NaTl₂CeI₆ in R3 by r²SCAN+U => calculated VBM–CBM gap 2.10 eV